Simulation summary

[PBEsol] NaCl-type tin arsenide: unit cell volume = 186.7 Å³, number of atoms in the cell = 8
[r²SCAN] Sc₅As₂S (space group Pnma): unit cell volume = 605.8 Å³, number of formula units Z = 4, volume per atom = 18.93 Å³